{"compound": "monoclinic Nb2CrCN2", "space_group": "Pm", "method": "optPBE-vdW", "volume of the unit cell (6 atoms) [Å³]": 62.01}